First-principles data

LAK predicts that cristobalite-type GeO$_{2}$ (space group P4$_{1}$2$_{1}$2, No. 92) has a unit cell volume (12 atoms) of 178.0 Å³.
PBEsol predicts that Au$_{2}$NiGa (space group P4/mmm, No. 123) has a unit-cell volume of 58.85 Å³ and a number of formula units Z of 1.
rVV10 predicts that TiZr$_{2}$S$_{2}$Se$_{4}$ (space group C2/m, No. 12) has a unit cell volume (18 atoms) of 430.5 Å³.
r2SCAN gives LaYScMg (space group F$\bar{4}$3m, No. 216) a unit-cell volume of 474.6 Å³ and a number of formula units Z of 4.
HSE06 predicts that Nb$_{2}$Ru (space group I4/mcm, No. 140) has a volume of the unit cell of 204.1 Å³, a number of atoms in the cell of 12 and a volume per atom of 17.01 Å³.
r2SCAN gives BaV3Au (space group C2/m) a unit cell volume of 1747 Å³, a number of formula units Z of 16 and a volume per atom of 21.84 Å³.
r2SCAN predicts that Zr$_{2}$Pd$_{3}$Cu (space group P4mm, No. 99) has a unit cell volume of 100.5 Å³, a number of atoms in the cell of 6 and a volume per atom of 16.75 Å³.
HSE06 gives GeSi7 (space group Pmm2) a unit-cell volume of 162.8 Å³ and a number of formula units Z of 1.
MACE-MPA-0 (machine-learned potential) gives V$_{2}$CO (space group P6$_{3}$/mmc, No. 194) a conventional cell volume of 87.46 Å³ and a number of atoms in the cell of 8.
TM predicts that Ni$_{5}$AuSn$_{6}$ (space group R$\bar{3}$, No. 148) has a unit-cell volume (hexagonal axes, Z = 3) of 631.1 Å³.
PBE gives CuCr$_{2}$S$_{4}$ (space group P2/m, No. 10) a conventional cell volume (7 atoms) of 116.7 Å³ and a volume per atom of 16.67 Å³.
PET-OMAD-S (machine-learned potential) gives LaMo$_{5}$ (space group P4/mmm, No. 123) a unit cell volume of 105.1 Å³ and a number of formula units Z of 1.
PBE predicts that ScZr$_{2}$Ni$_{4}$Al$_{2}$Si$_{2}$ (space group Immm, No. 71) has a volume of the unit cell of 330.9 Å³ and a number of formula units Z of 2.
PBEsol predicts that zinc blende ZnS (space group F$\bar{4}$3m, No. 216) has a cell volume V of 153.8 Å³, a number of atoms in the cell of 8 and a volume per atom of 19.23 Å³.
BEEF-vdW gives RhPdZnAl (space group P4mm, No. 99) a volume of the conventional unit cell of 56.99 Å³, a number of atoms in the cell of 4 and a volume per atom of 14.25 Å³.
WC predicts that ordered ZnSe$_{0.5}$Te$_{0.5}$ (space group R3m, No. 160) has a unit cell volume (hexagonal axes) of 309.7 Å³, a number of atoms in the cell of 12 and a volume per atom of 25.81 Å³.
r2SCAN gives Ca$_{4}$Ag$_{2}$InGa (space group R$\bar{3}$m, No. 166) a conventional cell volume (hexagonal axes) of 616.8 Å³, a number of formula units Z of 3 and a volume per atom of 25.70 Å³.
PBEsol gives FeNi$_{2}$Co$_{9}$N$_{3}$ (space group P$\bar{3}$m1, No. 164) a unit cell volume (15 atoms) of 148.6 Å³.
EAM (force field) predicts that tetrataenite (NiFe) has a unit-cell volume of 20.64 Å³ and a number of formula units Z of 1.
r2SCAN+rVV10 gives RaSb$_{2}$F$_{12}$ (space group C2, No. 5) a unit-cell volume of 473.1 Å³, a number of formula units Z of 2 and a volume per atom of 15.77 Å³.
r2SCAN predicts that Na$_{3}$GdO$_{3}$ (space group Pmmm, No. 47) has a unit cell volume of 107.7 Å³ and a number of atoms in the cell of 7.
r2SCAN predicts that WMn$_{3}$Al$_{4}$Si$_{4}$ (space group P4/nmm, No. 129) has a unit cell volume (Z = 2) of 301.4 Å³ and a volume per atom of 12.56 Å³.
r2SCAN gives GaAl6P7 (space group I-4m2) a volume of the conventional unit cell (28 atoms) of 574.5 Å³ and a volume per atom of 20.52 Å³.
r2SCAN+SOC predicts that PtIn$_{3}$ (space group I4/mmm, No. 139) has a unit cell volume of 166.7 Å³, a number of atoms in the cell of 8 and a volume per atom of 20.84 Å³.
sX-LDA gives PbHg2ZnTe4 (space group I-4) a cell volume (Z = 2) of 568.4 Å³.
r2SCAN gives Pb$_{3}$Zn$_{2}$S$_{2}$Te$_{3}$ (space group Cm, No. 8) a unit cell volume (Z = 2) of 627.4 Å³ and a volume per atom of 31.37 Å³.
r2SCAN predicts that PaTiTc2 (space group Fm-3m) has a cell volume (Z = 4) of 278.1 Å³.
r2SCAN+rVV10 gives Ca$_{7}$Sb$_{3}$ON (space group I4mm, No. 107) a cell volume V (24 atoms) of 582.0 Å³.
r2SCAN+U predicts that Ca$_{2}$MnAsO$_{6}$ (space group P2$_{1}$/m, No. 11) has a volume of the unit cell (20 atoms) of 216.0 Å³ and a volume per atom of 10.80 Å³.
PBEsol predicts that LaIr3Si2 (space group P6/mmm) has a volume of the unit cell (6 atoms) of 99.26 Å³.
PBE predicts that ilmenite-type ZnSnO3 (space group R-3) has a unit cell volume (hexagonal axes, Z = 6) of 358.0 Å³.
r2SCAN predicts that Al7P4As2Sb (space group R3m) has a cell volume V (hexagonal axes) of 938.9 Å³, a number of formula units Z of 3 and a volume per atom of 22.35 Å³.